First-principles data

Compound, Space group, Functional, Result
Pt2Au, I4/mmm, PET-MAD-S 1.6 (machine-learned potential), cell volume V (Z = 2) 96.67 Å³
TcOsGa2AlGe, C2, r2SCAN, cell volume V 169.6 Å³; number of atoms in the cell 12
Hf3Nb2N5, R-3m, r2SCAN, "cell volume V (hexagonal axes, Z = 3) 335.5 Å³"
WMo2MnB4, Amm2, r2SCAN, cell volume V 159.5 Å³; number of atoms in the cell 16
HfZr2N3, P-3m1, PBE, cell volume V (6 atoms) 72.26 Å³
ZrRuPtSi2, I-4m2, revPBE, cell volume V 159.0 Å³; number of atoms in the cell 10
Sc4SSe5, C2/m, PBEsol, cell volume V 454.4 Å³; number of atoms in the cell 20
fcc Ru, -, PBE, cell volume V (4 atoms) 55.36 Å³